tetragonal BaAg2Se2 (I4/mmm, No. 139); PBE+D4; volume of the unit cell: 242.8 Å³; number of formula units Z: 2
cubic Tl2RaO4 (Fd-3m, No. 227); r²SCAN; volume of the unit cell (56 atoms): 1015 Å³; volume per atom: 18.13 Å³
tetragonal Ga3P2As (I-4m2, No. 119); vdW-DF2; conventional cell volume (Z = 2): 285.9 Å³
triclinic H3TeSBr3 (P1, No. 1); r2SCAN+rVV10; unit cell volume: 742.1 Å³; number of atoms in the cell: 32
trigonal WMoS2Se2 (P3m1, No. 156); GFN1-xTB (tight binding); unit cell volume: 108.7 Å³; number of formula units Z: 1
monoclinic TiSCl (C2/m, No. 12); rev-vdW-DF2; cell volume V (Z = 4): 240.2 Å³
monoclinic Co5FeO12 (C2/m, No. 12); r2SCAN+U+rVV10; cell volume (Z = 2): 356.4 Å³
MnVO4 (I41md); HSE; volume of the unit cell: 225.4 Å³; number of atoms in the cell: 24